Calculated properties

[r2SCAN+rVV10] tetragonal As₄CuSn₂Zn in I-4, #82: nearest neighbours (Cu–As) = 2.35 Å, nearest neighbours (Zn–As) = 2.45 Å, nearest neighbours (Sn–As) = 2.62 Å
[r2SCAN] monoclinic GeLaRh in P2₁/c, #14: nearest neighbours (Rh–Ge) = 2.42 Å, nearest neighbours (La–Rh) = 2.85 Å
[r2SCAN] orthorhombic AuGa₃Y₄ in Pmm2, #25: nearest neighbours (Ga–Ga) = 2.62 Å, nearest neighbours (Au–Ga) = 2.78 Å, nearest neighbours (Y–Ga) = 3.01 Å, nearest neighbours (Y–Au) = 3.02 Å
[r2SCAN+rVV10] triclinic C₁₃H₁₅IO₄ in P1, #1: nearest neighbours (H–O) = 0.98 Å, nearest neighbours (C–H) = 1.08 Å, nearest neighbours (C–C) = 1.39 Å, nearest neighbours (C–O) = 1.40 Å, nearest neighbours (C–I) = 2.17 Å
[r2SCAN] rhombohedral B₃Ba₃GdO₉ in R-3, #148: nearest neighbours (B–O) = 1.37 Å, nearest neighbours (Gd–O) = 2.28 Å, nearest neighbours (Ba–O) = 2.66 Å
[r2SCAN] tetragonal AlCr₂ in I4/mmm, #139: nearest neighbours (Cr–Cr) = 2.51 Å, nearest neighbours (Cr–Al) = 2.63 Å
[r2SCAN+rVV10] monoclinic AuBr₂Cl in P2₁/c, #14: nearest neighbours (Au–Cl) = 2.29 Å, nearest neighbours (Au–Br) = 2.41 Å
[r2SCAN] trigonal Mg₃Pd₂Rh in P-3m1, #164: nearest neighbours (Mg–Rh) = 2.66 Å, nearest neighbours (Mg–Pd) = 2.67 Å